PBEsol+DMFT gives the (10-10) surface plane of lanthanum manganese gallium germanide (La3MnGa3Ge2) [#189] (t_film = 12.4 Å) (remark: not the ground state) a largest paramagnetic-state d-shell local moment at long times of 2.925 μ_B and a maximum instantaneous local moment of a d shell of 3.219 μ_B. DFT (r2SCAN) predicts that barium platinum titanium oxide (Ba6PtTi5O18) [#156] has a square root of the c-axis mean-square displacement (MSD) of Ba at 298 K of 0.083 Å, a Ba RMS displacement ⊥ c at 298 K of 0.077 Å, a square root of the c-axis mean-square displacement (MSD) of Pt at 298 K of 0.050 Å, a Pt RMS displacement ⊥ c at 298 K of 0.054 Å, a square root of the c-axis mean-square displacement (MSD) of Ti at 298 K of 0.062 Å and a Ti RMS displacement ⊥ c at 298 K of 0.073 Å. vdW-DF3-opt2 gives CsCl-type TmAu [Pm-3m] a lattice parameter a of 3.516 Å. Experiment gives it a = 3.516 Å (CsCl type, 298 K). dielectric-dependent PBE0 predicts that a-B0.7Sr0.3O1.35 on top of 4H-SiC (remark: a learned potential made the glass) has a theoretical insulator band gap of 7.928 eV.